First-principles data

Rh$_2$BiSbS$_2$ in P2$_1$ ((4,4) superlattice) was studied in vdW-DF2 (remark: doubtful: it includes the strain energy of another functional's geometry), where its heat of formation equals -0.32 eV/atom.
SrMgO$_2$ in P4/mmm was studied in DFT-r2SCAN, where its heat of formation equals -2.58 eV/atom.